InGeSe [R-3m] | a fit to the RPA's screening (on r2SCAN's bands) | range-separation parameter 1.16 Å⁻¹